crystal; space group; method; result
rhombohedral Cd6 Se3 Te4 Zn1; R3m, #160; r²SCAN; "volume of the conventional unit cell (hexagonal axes, Z = 3) 1321 Å³; volume per atom 31.46 Å³"
orthorhombic Fe1 Mn1 O4 Y1; Imma, #74; r²SCAN; "unit-cell volume 351.1 Å³; number of formula units Z 4"
orthorhombic Ga4 La3; Immm, #71; PET-MAD-S 1.6 (machine-learned potential); cell volume V (14 atoms) 368.6 Å³
trigonal Cr3 Ni1 Sb4; P-3m1, #164; SevenNet-l3i5 (machine-learned potential); "unit cell volume 159.8 Å³; number of atoms in the cell 8; volume per atom 19.98 Å³"